Calculated properties

formula; space group; method; result
hexagonal HoCo3Cu2; P6/mmm, #191; r2SCAN meta-GGA; "energy above the hull (EAH) 41 meV per atom; electronic density of states at the Fermi level N(EF) 0.44 per eV per atom; γ_band 6.18 mJ/(mol K²); volumetric mass density 9.33 g/cc; net magnetisation without the 4f contribution 0.00 μB per formula unit"
trigonal Sc2VON2; P-3m1, #164; harmonic phonons (r2SCAN, with PBEsol+U's Born charges); "wavenumber of the largest imaginary mode at the r²SCAN level (written as negative, 0 if absent) 0 cm-1; maximum phonon energy ħω_max (r²SCAN) 666 cm-1; average phonon frequency (r2SCAN) 384 cm-1; r2SCAN ratio of the top to the bottom of the first phonon gap (1 if gapless) 1; E_ZPE (r2SCAN) 71.4 meV per atom; phonon entropy at 298 K calculated with r2SCAN 91.8 J/(mol K)"
Nb6MnIn; Pm-3; PBEsol+DMFT; Sommerfeld coefficient γ 16.440 mJ/(mol K²)
orthorhombic Ta5Ru6Al; Immm, #71; r2SCAN meta-GGA; "energy above the hull (EAH) 61 meV per atom; cohesive energy (E_coh) 7.27 eV atom⁻¹; electronic density of states at the Fermi level N(EF) 0.64 per eV per atom; γ_band 18.2 mJ/(mol K²); volumetric mass density 13.91 g/cc; SOC-corrected formation energy -0.511 eV atom⁻¹"
Ba2SrRuO6; I4/m; r2SCAN meta-GGA; "molar heat capacity at constant volume at 50 K 60 J/(mol K); molar heat capacity at constant volume at 100 K 116 J/(mol K); molar heat capacity at constant volume at 200 K 179 J/(mol K); molar heat capacity at constant volume at 298 K 210 J/(mol K); molar heat capacity at constant volume at 600 K 238 J/(mol K); molar heat capacity at constant volume at 1000 K 245 J/(mol K)"
In2TiO5; Pnma; self-consistent phonons (a learned potential corrected by r2SCAN, on DFT's structure as the potential relaxed it when warm); "minimum T with no imaginary phonon modes (SCPH + r²SCAN-corrected MLIP) 0.0 K; anharmonicity measure σ^A at 300 K without zero-point motion (SCPH, r2SCAN-corrected potential) 0.22; lowest cell-doubling ω_static (SCPH, 300 K, r2SCAN-corrected MLP) 73 cm-1; static ω(Γ) of the lowest optical branch at T = 300 K (SCPH, ML potential corrected to r2SCAN) 68 cm-1; lowest static mode wavenumber in the superlattice at 300 K from SCPH using an r2SCAN-corrected machine-learned force field 66 cm-1; vibrational entropy at 300 K by SCPH in a potential corrected to r2SCAN 156.8 J/(mol K)"
orthorhombic CuSnSbS4; Imma, #74; r2SCAN meta-GGA; "energy above the hull (EAH) 64 meV per atom; cohesive energy (E_coh) 3.41 eV atom⁻¹; electronic density of states at the Fermi level N(EF) 0.19 per eV per atom; γ_band 3.22 mJ/(mol K²); volumetric mass density 4.70 g/cc; SOC-corrected formation energy -0.332 eV atom⁻¹"
orthorhombic MoCo2; Cmcm, #63; r2SCAN meta-GGA; "energy above the hull (EAH) 177 meV per atom; cohesive energy (E_coh) 4.85 eV atom⁻¹; electronic density of states at the Fermi level N(EF) 0.55 per eV per atom; γ_band 3.87 mJ/(mol K²); volumetric mass density 9.65 g/cc"
monoclinic Y4NiPd2PtAs4; Pm, #6; PBEsol+DMFT; Sommerfeld coefficient γ 6.06 mJ/(mol K²)
monoclinic SrCa3Zn; P2_1/m, #11; r2SCAN meta-GGA; "energy above the hull (EAH) 54 meV per atom; cohesive energy (E_coh) 1.95 eV atom⁻¹; electronic density of states at the Fermi level N(EF) 0.81 per eV per atom; γ_band 9.60 mJ/(mol K²); volumetric mass density 2.29 g/cc"
orthorhombic InSbO4; Cmmm, #65; r2SCAN meta-GGA; "vibrational entropy S_vib at T = 50 K 6.0 J/(mol K); vibrational entropy S_vib at T = 100 K 25.8 J/(mol K); vibrational entropy S_vib at T = 200 K 71.4 J/(mol K); vibrational entropy S_vib at T = 298 K 111.0 J/(mol K); vibrational entropy S_vib at T = 600 K 199.2 J/(mol K); vibrational entropy S_vib at T = 1000 K 271.8 J/(mol K)"
CaZnSb2; Pnma; r2SCAN+rVV10; "energy above the hull (EAH) 16 meV per atom; cohesive energy (E_coh) 2.99 eV atom⁻¹; electronic density of states at the Fermi level N(EF) 0.07 per eV per atom; γ_band 0.68 mJ/(mol K²); volumetric mass density 5.70 g/cc; SOC-corrected formation energy -0.615 eV atom⁻¹"